## Rb2SeSO5 (space group P1, No. 1)
DFT-PBEsol results
lowest optical phonon at the zone centre (negative if imaginary): 47.09 cm⁻¹
mean electronic relative permittivity: 2.526
long-wavelength refractive index (mean over directions): 1.589

## Mg2Te2O7 (space group Cm, No. 8), calculated at 300 K
DFT (r2SCAN) results
lattice thermal conductivity within one 100 nm grain (a): 3.5 W/(m K)
lattice thermal conductivity within one 100 nm grain (b): 2.5 W/(m K)
lattice thermal conductivity within one 100 nm grain (c): 2.3 W/(m K)

## Na3Ce2AcTe6 (space group C2/m)
r2SCAN+rVV10 results
electron mass (along a): 16 m_e
electron mass (along b): 17 m_e

## yttrium telluride (YTe2) (space group P4/nmm, No. 129)
r2SCAN+rVV10 results
nearest neighbours (Te–Te): 3.13 Å
nearest neighbours (Y–Te): 3.16 Å